Calculated properties

At the GGA-PBE level, B2 MgLa shows a volume of the unit cell (2 atoms) of 62.34 Å³ and a volume per atom of 31.17 Å³.

At the r²SCAN level, NaAuSe (space group P6$_{3}$/mmc, hexagonal) shows a unit cell volume of 137.3 Å³ and a number of formula units Z of 2.

At the optB88-vdW level, Sn$_{2}$ZrHfO$_{6}$ (space group Pmm2, orthorhombic) shows a unit cell volume of 145.7 Å³ and a number of formula units Z of 1.

At the GGA-PBEsol level, HfScCu (space group P4/nmm, tetragonal) shows a conventional cell volume of 111.4 Å³, a number of atoms in the cell of 6 and a volume per atom of 18.57 Å³.

According to r²SCAN, PdSnTe (space group Pbca, orthorhombic) has a unit cell volume (24 atoms) of 575.5 Å³.

At the BEEF-vdW level, W$_{3}$ZrS$_{8}$ (space group P$\bar{6}$m2, hexagonal) shows a cell volume V (12 atoms) of 246.4 Å³.

At the GGA-PBEsol level, zinc-blende ZnS (space group F-43m) shows a conventional cell volume (Z = 4) of 153.7 Å³ and a volume per atom of 19.21 Å³.

At the MACE-MPA-0 (machine-learned potential) level, MgY2HfO6 (space group P21/c) shows a unit cell volume of 248.2 Å³ and a number of formula units Z of 2.

At the GGA-PBEsol level, AgAl (space group P2$_{1}$3, cubic) shows a unit cell volume (Z = 4) of 130.9 Å³ and a volume per atom of 16.36 Å³.

According to GGA-PBEsol, ordered Hf$_{0.5}$Ti$_{1.5}$CoAu (space group Cm, monoclinic) has a cell volume (32 atoms) of 493.4 Å³.

According to HSE, Ba$_{4}$Nb$_{2}$O$_{9}$ (space group P321, trigonal) has a volume of the conventional unit cell (Z = 3) of 774.5 Å³.

According to HSE, CrB-type CaSi (space group Cmcm) has a volume of the conventional unit cell of 189.9 Å³, a number of atoms in the cell of 8 and a volume per atom of 23.74 Å³.